First-principles data

Y₂CF₂ (R-3m, rhombohedral) / r²SCAN+rVV10 / E_form -2.65 eV per atom
Ag₄PbP₁₀ (R3m, rhombohedral) / DFT-r2SCAN / E_form -0.07 eV per atom
Hf₄Cu₂Al (Cmmm, orthorhombic) / DFT-r2SCAN / E_form -0.18 eV per atom
NaCrFeAs₂ (I-4m2, tetragonal) / DFT-r2SCAN / E_form -0.32 eV per atom
Hf₃CdB₄ (R-3m, rhombohedral) / DFT-r2SCAN / E_form -0.81 eV per atom
Mn₂TiO₅ (Cmc2₁, orthorhombic) / r²SCAN+U / E_form -2.44 eV per atom
Ag₃VSe₄ (P-43m, cubic) / r²SCAN+rVV10 / E_form -0.33 eV per atom
Al₂SbP (P3m1, trigonal) / DFT-PBE / E_form -0.31 eV per atom
LaMgGeH (P4/nmm) / DFT-HSE06 / E_form -0.75 eV per atom
Sr₄Al₄Si₄H₃ (P3m1, trigonal) / DFT-PBEsol / E_form -0.46 eV per atom
Ni₂WSi (P3m1, trigonal) / DFT-r2SCAN / E_form -0.21 eV per atom
CuZnAlCrSe₄ (C2, monoclinic) / r²SCAN+rVV10 / E_form -0.66 eV per atom
NaBa2NbO4(O2) (Amm2) / DFT-r2SCAN / E_form -2.58 eV per atom
Pb2PoTe (P4/mmm) / r²SCAN+rVV10 / E_form -0.41 eV per atom
RbB₂F₇ (Cm, monoclinic) / r²SCAN+rVV10 / E_form -3.17 eV per atom
BaAg₃Sb₂ (P6/mmm, hexagonal) / DFT-r2SCAN / E_form -0.22 eV per atom